1. sodium niobium fluoride Na₂NbF₆ (space group P4₂/mnm, no. 136): DFT-r2SCAN cell volume V 256.7 Å³, number of atoms in the cell 18
2. NaNiPO4·3H2O (space group P3): r2SCAN+U+rVV10 unit cell volume 131.8 Å³, number of atoms in the cell 16